DFT results

Calculations on Rh2AuBe3 intermetallic (P4/mmm) with r²SCAN yield a reflectivity (450 nm) of 52 %, a reflectivity (550 nm) of 56 %, a reflectivity (633 nm) of 54 % and a reflectivity (650 nm) of 54 %.
With r²SCAN, we obtain for SrAg2Sn2 intermetallic (C2/m) a reflectivity (450 nm) of 51 %, a reflectivity (550 nm) of 44 %, a reflectivity (633 nm) of 40 % and a reflectivity (650 nm) of 38 %.
With r²SCAN, we obtain for Ba2Rh3PtSn4 intermetallic (P-4m2) a reflectivity (450 nm) of 42 %, a reflectivity (550 nm) of 52 %, a reflectivity (633 nm) of 56 % and a reflectivity (650 nm) of 57 %.
Calculations on Sr3Mg2In4 intermetallic (C2/m) with r²SCAN yield a reflectivity (450 nm) of 53 %, a reflectivity (550 nm) of 55 %, a reflectivity (633 nm) of 57 % and a reflectivity (650 nm) of 57 %.
With r²SCAN, we obtain for In2RhS4 (indium rhodium sulfide) (Imma) a reflectivity (450 nm) of 31 %, a reflectivity (550 nm) of 26 %, a reflectivity (633 nm) of 23 % and a reflectivity (650 nm) of 23 %.
Calculations on ScCuZn intermetallic (Amm2) with r²SCAN yield a reflectivity (450 nm) of 46 %, a reflectivity (550 nm) of 57 %, a reflectivity (633 nm) of 62 % and a reflectivity (650 nm) of 63 %.
With r²SCAN, we obtain for ZrCuGe2 (zirconium copper germanide) (P4/nmm) a reflectivity (450 nm) of 48 %, a reflectivity (550 nm) of 56 %, a reflectivity (633 nm) of 53 % and a reflectivity (650 nm) of 53 %.
Calculations on TiPd2CuAu intermetallic (P2_1/m) with r²SCAN yield a reflectivity (450 nm) of 60 %, a reflectivity (550 nm) of 56 %, a reflectivity (633 nm) of 58 % and a reflectivity (650 nm) of 58 %.